crystal  space group  method  magnetization M [μB/atom]
Fe4Ni3  I4/mmm  DFT (PBEsol)  1.78
InY3N  Pm-3m, #221  r2SCAN meta-GGA  0.00
CdGa4As4Se  R3m  HSE06 hybrid DFT  0.00
Au2CeCl6  C2/c, #15  r2SCAN+rVV10  0.01